First-principles data

DFT (r2SCAN) gives MnPd6Cu5 in Cmmm a plasma energy of 5.03 eV, a √⟨v_F²⟩ of 7.31 ×10⁵ m/s, a product of resistivity and mean free path of 14.6 ×10⁻¹⁶ Ω m², a minimum unscreened plasma frequency of 4.93 eV, a maximum Drude plasma frequency of 5.13 eV and a resistivity–mean free path product along the best axis of 13.9 ×10⁻¹⁶ Ω m².
DFT (r2SCAN) gives Ni6Pt5Ga in Immm a plasma energy of 4.52 eV, a √⟨v_F²⟩ of 3.09 ×10⁵ m/s, a product of resistivity and mean free path of 10.4 ×10⁻¹⁶ Ω m², a minimum unscreened plasma frequency of 4.40 eV, a maximum Drude plasma frequency of 4.62 eV and a resistivity–mean free path product along the best axis of 9.28 ×10⁻¹⁶ Ω m².
r2SCAN+rVV10 predicts that InSn3Bi in Pnma has a plasma energy of 4.64 eV, a √⟨v_F²⟩ of 6.83 ×10⁵ m/s, a product of resistivity and mean free path of 17.5 ×10⁻¹⁶ Ω m², a minimum unscreened plasma frequency of 4.49 eV, a maximum Drude plasma frequency of 4.89 eV and a resistivity–mean free path product along the best axis of 16.0 ×10⁻¹⁶ Ω m².
DFT (r2SCAN) gives Ca2Rh3Ge in R-3m a plasma energy of 4.21 eV, a √⟨v_F²⟩ of 5.04 ×10⁵ m/s, a product of resistivity and mean free path of 15.0 ×10⁻¹⁶ Ω m², a minimum unscreened plasma frequency of 3.75 eV, a maximum Drude plasma frequency of 5.00 eV and a resistivity–mean free path product along the best axis of 11.6 ×10⁻¹⁶ Ω m².
DFT (r2SCAN) gives LaAg3Zn2 in Cmcm a plasma energy of 3.53 eV, a √⟨v_F²⟩ of 5.10 ×10⁵ m/s, a product of resistivity and mean free path of 22.5 ×10⁻¹⁶ Ω m², a minimum unscreened plasma frequency of 3.25 eV, a maximum Drude plasma frequency of 3.89 eV and a resistivity–mean free path product along the best axis of 18.3 ×10⁻¹⁶ Ω m².
r2SCAN+rVV10 gives Ba2NiPt in R3m a plasma energy of 2.35 eV, a √⟨v_F²⟩ of 3.99 ×10⁵ m/s, a product of resistivity and mean free path of 39.0 ×10⁻¹⁶ Ω m², a minimum unscreened plasma frequency of 2.25 eV, a maximum Drude plasma frequency of 2.53 eV and a resistivity–mean free path product along the best axis of 38.7 ×10⁻¹⁶ Ω m².
DFT (r2SCAN) predicts that V2NiSi2 in C2/m has a plasma energy of 1.20 eV, a √⟨v_F²⟩ of 1.66 ×10⁵ m/s, a product of resistivity and mean free path of 60.7 ×10⁻¹⁶ Ω m², a minimum unscreened plasma frequency of 0.94 eV, a maximum Drude plasma frequency of 1.55 eV and a resistivity–mean free path product along the best axis of 38.9 ×10⁻¹⁶ Ω m².
DFT (r2SCAN) predicts that Mg3NbPd12 in P4/mmm has a plasma energy of 3.67 eV, a √⟨v_F²⟩ of 2.97 ×10⁵ m/s, a product of resistivity and mean free path of 13.5 ×10⁻¹⁶ Ω m², a minimum unscreened plasma frequency of 3.04 eV, a maximum Drude plasma frequency of 3.95 eV and a resistivity–mean free path product along the best axis of 12.0 ×10⁻¹⁶ Ω m².
DFT (r2SCAN) predicts that HoCuP2 in P4/nmm has a plasma energy of 5.34 eV, a √⟨v_F²⟩ of 10.1 ×10⁵ m/s, a product of resistivity and mean free path of 19.1 ×10⁻¹⁶ Ω m², a minimum unscreened plasma frequency of 1.25 eV, a maximum Drude plasma frequency of 6.48 eV and a resistivity–mean free path product along the best axis of 13.0 ×10⁻¹⁶ Ω m².
DFT (r2SCAN) predicts that FeRhPd2 in P4mm has a plasma energy of 6.09 eV, a √⟨v_F²⟩ of 5.88 ×10⁵ m/s, a product of resistivity and mean free path of 8.84 ×10⁻¹⁶ Ω m², a minimum unscreened plasma frequency of 4.73 eV, a maximum Drude plasma frequency of 6.67 eV and a resistivity–mean free path product along the best axis of 7.04 ×10⁻¹⁶ Ω m².
DFT (r2SCAN) predicts that ScCoGa5 in P4/mmm has a plasma energy of 4.74 eV, a √⟨v_F²⟩ of 6.86 ×10⁵ m/s, a product of resistivity and mean free path of 15.7 ×10⁻¹⁶ Ω m², a minimum unscreened plasma frequency of 3.69 eV, a maximum Drude plasma frequency of 5.19 eV and a resistivity–mean free path product along the best axis of 13.4 ×10⁻¹⁶ Ω m².
r2SCAN+rVV10 gives BiSb2 in Cm a plasma energy of 1.00 eV, a √⟨v_F²⟩ of 5.20 ×10⁵ m/s, a product of resistivity and mean free path of 271 ×10⁻¹⁶ Ω m², a minimum unscreened plasma frequency of 0.88 eV, a maximum Drude plasma frequency of 1.15 eV and a resistivity–mean free path product along the best axis of 204 ×10⁻¹⁶ Ω m².
r2SCAN+rVV10 gives Na3Cr2PaTe6 in C2/m a plasma energy of 1.20 eV, a √⟨v_F²⟩ of 2.39 ×10⁵ m/s, a product of resistivity and mean free path of 86.6 ×10⁻¹⁶ Ω m², a minimum unscreened plasma frequency of 0.40 eV, a maximum Drude plasma frequency of 1.48 eV and a resistivity–mean free path product along the best axis of 57.9 ×10⁻¹⁶ Ω m².
DFT (r2SCAN) predicts that Y3Mg3Pd2Pt in P-62m has a plasma energy of 3.31 eV, a √⟨v_F²⟩ of 3.37 ×10⁵ m/s, a product of resistivity and mean free path of 17.0 ×10⁻¹⁶ Ω m², a minimum unscreened plasma frequency of 2.68 eV, a maximum Drude plasma frequency of 4.31 eV and a resistivity–mean free path product along the best axis of 10.0 ×10⁻¹⁶ Ω m².
DFT (r2SCAN) predicts that Sr2AuIn in P21/m has a plasma energy of 3.26 eV, a √⟨v_F²⟩ of 4.48 ×10⁵ m/s, a product of resistivity and mean free path of 23.5 ×10⁻¹⁶ Ω m², a minimum unscreened plasma frequency of 1.99 eV, a maximum Drude plasma frequency of 4.82 eV and a resistivity–mean free path product along the best axis of 11.2 ×10⁻¹⁶ Ω m².
DFT (r2SCAN) gives NbRe in Pm-3m a plasma energy of 5.47 eV, a √⟨v_F²⟩ of 9.15 ×10⁵ m/s and a product of resistivity and mean free path of 15.1 ×10⁻¹⁶ Ω m².
DFT (r2SCAN) predicts that Cu4Zn3Ga in P4/mmm has a plasma energy of 8.85 eV, a √⟨v_F²⟩ of 13.4 ×10⁵ m/s, a product of resistivity and mean free path of 8.53 ×10⁻¹⁶ Ω m², a minimum unscreened plasma frequency of 8.55 eV, a maximum Drude plasma frequency of 9.00 eV and a resistivity–mean free path product along the best axis of 8.20 ×10⁻¹⁶ Ω m².
DFT (r2SCAN) predicts that ZnAl4 in I4/m has a plasma energy of 11.34 eV, a √⟨v_F²⟩ of 15.4 ×10⁵ m/s, a product of resistivity and mean free path of 6.11 ×10⁻¹⁶ Ω m², a minimum unscreened plasma frequency of 11.04 eV, a maximum Drude plasma frequency of 11.93 eV and a resistivity–mean free path product along the best axis of 5.59 ×10⁻¹⁶ Ω m².
DFT (r2SCAN) gives Y6N3SeS2 in C2/m a plasma energy of 3.91 eV, a √⟨v_F²⟩ of 5.67 ×10⁵ m/s, a product of resistivity and mean free path of 19.2 ×10⁻¹⁶ Ω m², a minimum unscreened plasma frequency of 3.29 eV, a maximum Drude plasma frequency of 4.25 eV and a resistivity–mean free path product along the best axis of 16.9 ×10⁻¹⁶ Ω m².
DFT (r2SCAN) predicts that Mo2RhPt6 in C2/m has a plasma energy of 3.51 eV, a √⟨v_F²⟩ of 3.06 ×10⁵ m/s, a product of resistivity and mean free path of 13.8 ×10⁻¹⁶ Ω m², a minimum unscreened plasma frequency of 2.94 eV, a maximum Drude plasma frequency of 4.30 eV and a resistivity–mean free path product along the best axis of 9.98 ×10⁻¹⁶ Ω m².
DFT (r2SCAN) predicts that NiPd5Se in P4/mmm has a plasma energy of 2.81 eV, a √⟨v_F²⟩ of 3.40 ×10⁵ m/s, a product of resistivity and mean free path of 24.6 ×10⁻¹⁶ Ω m², a minimum unscreened plasma frequency of 2.51 eV, a maximum Drude plasma frequency of 3.32 eV and a resistivity–mean free path product along the best axis of 20.5 ×10⁻¹⁶ Ω m².
DFT (r2SCAN) gives Ca4NiSn8 in Pmm2 a plasma energy of 4.15 eV, a √⟨v_F²⟩ of 6.08 ×10⁵ m/s, a product of resistivity and mean free path of 18.8 ×10⁻¹⁶ Ω m², a minimum unscreened plasma frequency of 2.69 eV, a maximum Drude plasma frequency of 5.12 eV and a resistivity–mean free path product along the best axis of 12.8 ×10⁻¹⁶ Ω m².
DFT (r2SCAN) gives Ti5Sn3N in P63/mcm a plasma energy of 2.23 eV, a √⟨v_F²⟩ of 2.13 ×10⁵ m/s, a product of resistivity and mean free path of 22.4 ×10⁻¹⁶ Ω m², a minimum unscreened plasma frequency of 1.87 eV, a maximum Drude plasma frequency of 2.82 eV and a resistivity–mean free path product along the best axis of 15.0 ×10⁻¹⁶ Ω m².
DFT (r2SCAN) predicts that HfPt2Au in P4/mmm has a plasma energy of 5.01 eV, a √⟨v_F²⟩ of 7.89 ×10⁵ m/s, a product of resistivity and mean free path of 15.9 ×10⁻¹⁶ Ω m², a minimum unscreened plasma frequency of 3.76 eV, a maximum Drude plasma frequency of 5.53 eV and a resistivity–mean free path product along the best axis of 12.9 ×10⁻¹⁶ Ω m².
DFT (r2SCAN) gives Mo3Cr3B4 in Amm2 a plasma energy of 2.85 eV, a √⟨v_F²⟩ of 2.61 ×10⁵ m/s, a product of resistivity and mean free path of 17.4 ×10⁻¹⁶ Ω m², a minimum unscreened plasma frequency of 2.54 eV, a maximum Drude plasma frequency of 3.02 eV and a resistivity–mean free path product along the best axis of 14.8 ×10⁻¹⁶ Ω m².
DFT (r2SCAN) gives ZrIr in P21/m a plasma energy of 4.82 eV, a √⟨v_F²⟩ of 5.47 ×10⁵ m/s, a product of resistivity and mean free path of 12.1 ×10⁻¹⁶ Ω m², a minimum unscreened plasma frequency of 3.64 eV, a maximum Drude plasma frequency of 5.74 eV and a resistivity–mean free path product along the best axis of 8.71 ×10⁻¹⁶ Ω m².
DFT (r2SCAN) gives ZrIrPdZn in I-4m2 a plasma energy of 4.83 eV, a √⟨v_F²⟩ of 7.04 ×10⁵ m/s, a product of resistivity and mean free path of 15.0 ×10⁻¹⁶ Ω m², a minimum unscreened plasma frequency of 2.57 eV, a maximum Drude plasma frequency of 7.53 eV and a resistivity–mean free path product along the best axis of 6.21 ×10⁻¹⁶ Ω m².
DFT (r2SCAN) predicts that Cr7Mn in R-3m has a plasma energy of 2.53 eV, a √⟨v_F²⟩ of 3.30 ×10⁵ m/s, a product of resistivity and mean free path of 26.8 ×10⁻¹⁶ Ω m², a minimum unscreened plasma frequency of 2.51 eV, a maximum Drude plasma frequency of 2.54 eV and a resistivity–mean free path product along the best axis of 26.7 ×10⁻¹⁶ Ω m².
DFT (r2SCAN) gives MgPtZn2 in Fm-3m a plasma energy of 8.32 eV, a √⟨v_F²⟩ of 12.1 ×10⁵ m/s and a product of resistivity and mean free path of 8.69 ×10⁻¹⁶ Ω m².
DFT (r2SCAN) predicts that YTa2Fe3 in P4/mmm has a plasma energy of 3.34 eV, a √⟨v_F²⟩ of 4.07 ×10⁵ m/s, a product of resistivity and mean free path of 19.1 ×10⁻¹⁶ Ω m², a minimum unscreened plasma frequency of 2.57 eV, a maximum Drude plasma frequency of 3.66 eV and a resistivity–mean free path product along the best axis of 16.1 ×10⁻¹⁶ Ω m².
DFT (r2SCAN) gives YIr6B5 in C2/m a plasma energy of 3.87 eV, a √⟨v_F²⟩ of 5.68 ×10⁵ m/s, a product of resistivity and mean free path of 19.6 ×10⁻¹⁶ Ω m², a minimum unscreened plasma frequency of 2.55 eV, a maximum Drude plasma frequency of 5.58 eV and a resistivity–mean free path product along the best axis of 10.2 ×10⁻¹⁶ Ω m².
DFT (r2SCAN) predicts that Sc3Zr3MnAs2 in P-62m has a plasma energy of 1.99 eV, a √⟨v_F²⟩ of 2.25 ×10⁵ m/s, a product of resistivity and mean free path of 31.1 ×10⁻¹⁶ Ω m², a minimum unscreened plasma frequency of 1.40 eV, a maximum Drude plasma frequency of 2.82 eV and a resistivity–mean free path product along the best axis of 15.9 ×10⁻¹⁶ Ω m².